Calculated properties

Q: What does r2SCAN+rVV10 give for CrTeI (space group F4̄3m, cubic)?
A: The volume per atom is 30 Å3/atom.